Calculated properties

Crystal, Space group, Method, Result
orthorhombic CdBe₂Se₃, "Cmc2₁, #36", r2SCAN+rVV10, net magnetization 0.0 μB/atom
MgCu4Zn, F-43m, DFT (r2SCAN), stiffness coefficient c11 150 GPa; stiffness coefficient c12 98.2 GPa; stiffness coefficient c44 46.3 GPa